Simulation summary

When KNaGeO3 (Pna2_1) is calculated with DFT (r2SCAN), the rms displacement at 298 K (K, a) is 0.130 Å, the rms displacement at 298 K (K, b) is 0.118 Å, the rms displacement at 298 K (K, c) is 0.152 Å, the rms displacement at 298 K (Na, a) is 0.119 Å, the rms displacement at 298 K (Na, b) is 0.103 Å and the rms displacement at 298 K (Na, c) is 0.113 Å. When R-phase NiTi (P-3) is calculated with HISS, the calculated band gap is 0.00 eV. In experiments on NiTi (phase not stated), the band gap is 0 eV (metallic, no gap). We ran B3LYP on ZrSeS (P3m1) (remark: it relaxed far from the starting structure) and found that its calculated least direct gap is 2.44 eV. We ran DFT (r2SCAN) on HfZrGeC (P-6m2) and found that its states at Fermi level with spin-orbit coupling is 0.35 per eV per atom. We ran r²SCAN+SOC on PtIn3 (I4/mmm) and found that its formation energy is -0.05 eV per atom. When TlAgBaF6 (P312) is calculated with DFT (r2SCAN), the energy above hull is 78 meV/atom, the cohesive energy is 3.88 eV/atom, the density is 5.41 g/cm³ and the formation energy with spin-orbit coupling is -2.500 eV/atom. We ran r²SCAN+U on a FeVO4·H2O(010) slab (P-1) (H (out of OH) termination above O, H, O (out of OH) and Fe) and found that its filled surface states above valence top is 0.16 eV and its tensile surface stress averaged over directions is 0.6 N/m. We ran r²SCAN+rVV10 on Fm-3m Pt(100) on Pnma SrHfO3(010), fit 2 (remark: this method failed a lab check: work of separation) and found that its work of separation is 1.70 J/m². When Al2Te2BrCl (Cm) is calculated with r²SCAN+rVV10, the bulk over shear modulus is 1.71, the longitudinal sound speed is 2.57 km/s, the transverse sound speed is 1.48 km/s, the mean sound speed is 1.64 km/s, the Debye temperature is 154 K and the minimum lattice thermal conductivity is 0.31 W/(m K). When TlNiCl3 (P6_3/mmc) is calculated with r²SCAN+U, the field gradient Vzz (Cl) is -7.30 ×10²¹ V/m², the field gradient's asymmetry (Cl) is 0.45, the quadrupole coupling size (Cl) is 14.4 MHz and the highest NQR line (Cl) is 7.45 MHz. When K2SrNpSe4 (P2/m) is calculated with r²SCAN+rVV10, the energy above hull is 9 meV/atom, the cohesive energy is 4.25 eV/atom, the density is 4.86 g/cm³ and the formation energy with spin-orbit coupling is -1.809 eV/atom. We ran r²SCAN+rVV10 on amorphous Sn79Ga21 oxide (remark: a learned potential made the glass) and found that its density is 6.44 g/cm³.